DFT results

When BaAg₂P₂ in I4/mmm, No. 139 is calculated with PET-OMat-S (machine-learned potential), the elastic stiffness coefficient c44 is 29.04 GPa, the polycrystalline Poisson's ratio ν (Hill average) is 0.306, the longitudinal acoustic velocity (polycrystalline average) is 3.946 km s⁻¹, the polycrystalline transverse sound velocity is 2.087 km s⁻¹ and the Debye temperature from elastic constants is 248.7 K.

When ordered BeSe₀.₅Te₀.₅ in I4̄2d, No. 122 is calculated with GFN1-xTB (tight binding), the elastic stiffness coefficient c44 is 79.31 GPa, the polycrystalline Poisson's ratio ν (Hill average) is 0.206, the longitudinal acoustic velocity (polycrystalline average) is 5.889 km s⁻¹, the polycrystalline transverse sound velocity is 3.585 km s⁻¹ and the Debye temperature from elastic constants is 440.1 K.

We ran SevenNet-l3i5 (machine-learned potential) on Fe₅NiSi₂ in P4̄m2, No. 115 and found that its elastic stiffness coefficient c44 is 124.6 GPa, its polycrystalline Poisson's ratio ν (Hill average) is 0.407, its longitudinal acoustic velocity (polycrystalline average) is 6.022 km s⁻¹, its polycrystalline transverse sound velocity is 2.388 km s⁻¹ and its Debye temperature from elastic constants is 362.7 K.

We ran PET-OMAD-S (machine-learned potential) on TiAgAl6 in P4/mmm (remark: doubtful: the cell is unstable against strain in DFT) and found that its elastic stiffness coefficient c44 is 4.89 GPa and its polycrystalline Poisson's ratio ν (Hill average) is 0.385.

When Ta₄VWMn₂ in P4/mmm, No. 123 (SL with (m, n) = (1, 1)) is calculated with SevenNet-0 (machine-learned potential), the elastic stiffness coefficient c44 is 28.98 GPa, the polycrystalline Poisson's ratio ν (Hill average) is 0.417, the longitudinal acoustic velocity (polycrystalline average) is 4.385 km s⁻¹, the polycrystalline transverse sound velocity is 1.653 km s⁻¹ and the Debye temperature from elastic constants is 225.0 K.

We ran PET-OMAD-S (machine-learned potential) on Li3AgLu4Se8 in P-3m1 and found that its elastic stiffness coefficient c44 is 23.05 GPa, its polycrystalline Poisson's ratio ν (Hill average) is 0.284, its longitudinal acoustic velocity (polycrystalline average) is 3.519 km s⁻¹, its polycrystalline transverse sound velocity is 1.934 km s⁻¹ and its Debye temperature from elastic constants is 230.3 K.

When Cs₂K₂OCl₂ in I4/mmm, No. 139 is calculated with SevenNet-l3i5 (machine-learned potential), the elastic stiffness coefficient c44 is 7.34 GPa, the polycrystalline Poisson's ratio ν (Hill average) is 0.273, the longitudinal acoustic velocity (polycrystalline average) is 3.199 km s⁻¹, the polycrystalline transverse sound velocity is 1.789 km s⁻¹ and the Debye temperature from elastic constants is 181.9 K.

When In₂S₂Se in R3̄m, No. 166 (constrained to the Sb₂S₂Se lattice) is calculated with LDA (remark: doubtful: it relaxed to a cell whose proportions differ from the given one's by over 8%), the elastic stiffness coefficient c44 is 11.63 GPa and the polycrystalline Poisson's ratio ν (Hill average) is 0.181.

We ran Stillinger-Weber (force field) on Cd₄HgZnS₆ in P3m1, No. 156 and found that its elastic stiffness coefficient c44 is 33.40 GPa, its polycrystalline Poisson's ratio ν (Hill average) is 0.268, its longitudinal acoustic velocity (polycrystalline average) is 4.758 km s⁻¹, its polycrystalline transverse sound velocity is 2.677 km s⁻¹ and its Debye temperature from elastic constants is 307.7 K.

We ran SevenNet-0 (machine-learned potential) on Rb3LaCl6 in R-3 and found that its elastic stiffness coefficient c44 is 5.96 GPa, its polycrystalline Poisson's ratio ν (Hill average) is 0.330, its longitudinal acoustic velocity (polycrystalline average) is 2.997 km s⁻¹, its polycrystalline transverse sound velocity is 1.510 km s⁻¹ and its Debye temperature from elastic constants is 149.6 K.

When Mo₂Co₃Cu in P6̄m2, No. 187 is calculated with MACE-MPA-0 (machine-learned potential), the elastic stiffness coefficient c44 is 53.89 GPa, the polycrystalline Poisson's ratio ν (Hill average) is 0.391, the longitudinal acoustic velocity (polycrystalline average) is 5.237 km s⁻¹, the polycrystalline transverse sound velocity is 2.220 km s⁻¹ and the Debye temperature from elastic constants is 320.1 K.

We ran PET-OMat-S (machine-learned potential) on Ti4Pt in R-3m and found that its elastic stiffness coefficient c44 is 50.73 GPa, its polycrystalline Poisson's ratio ν (Hill average) is 0.328, its longitudinal acoustic velocity (polycrystalline average) is 4.960 km s⁻¹, its polycrystalline transverse sound velocity is 2.508 km s⁻¹ and its Debye temperature from elastic constants is 330.6 K.

When In2Ga2BAs5 in R3m is calculated with MACE-MPA-0 (machine-learned potential), the elastic stiffness coefficient c44 is 20.55 GPa, the polycrystalline Poisson's ratio ν (Hill average) is 0.328, the empirically estimated Vickers hardness is 3.581 GPa, the longitudinal acoustic velocity (polycrystalline average) is 4.227 km s⁻¹, the polycrystalline transverse sound velocity is 2.140 km s⁻¹ and the Debye temperature from elastic constants is 246.9 K.

We ran PET-OMat-S (machine-learned potential) on HfIr in P4/mmm, No. 123 (constrained to the NbIr lattice) and found that its elastic stiffness coefficient c44 is 59.60 GPa, its polycrystalline Poisson's ratio ν (Hill average) is 0.377, its longitudinal acoustic velocity (polycrystalline average) is 4.429 km s⁻¹, its polycrystalline transverse sound velocity is 1.967 km s⁻¹ and its Debye temperature from elastic constants is 261.2 K.

We ran SevenNet-0 (machine-learned potential) on CoCu₁₅ in P6̄m2, No. 187 and found that its elastic stiffness coefficient c44 is 38.54 GPa, its polycrystalline Poisson's ratio ν (Hill average) is 0.368, its longitudinal acoustic velocity (polycrystalline average) is 4.713 km s⁻¹, its polycrystalline transverse sound velocity is 2.156 km s⁻¹ and its Debye temperature from elastic constants is 317.7 K.

When Al₄NAs₂P in R3m, No. 160 is calculated with LDA, the elastic stiffness coefficient c44 is 38.48 GPa, the polycrystalline Poisson's ratio ν (Hill average) is 0.321, the empirically estimated Vickers hardness is 5.503 GPa, the longitudinal acoustic velocity (polycrystalline average) is 6.365 km s⁻¹, the polycrystalline transverse sound velocity is 3.271 km s⁻¹ and the Debye temperature from elastic constants is 412.7 K.